Task: estimate the r2SCAN with HSE06 band edges result for a N-on-Ge antisite defect ($\mathrm{N_{Ge}}$) in chalcopyrite BeGeN$_{2}$ (chemical potential limit: equilibrium with host decomposition phases).
Answer: ΔE$_{f}$(q = +1) with the Fermi energy at the VBM 5.46 eV, ΔE$_{f}$(q = 0) with the Fermi energy at the VBM 7.57 eV, ΔE$_{f}$(q = -1) with the Fermi energy at the VBM 10.81 eV, ΔE$_{f}$(q = -2) with the Fermi energy at the VBM 14.23 eV and ΔE$_{f}$(q = -3) with the Fermi energy at the VBM 18.88 eV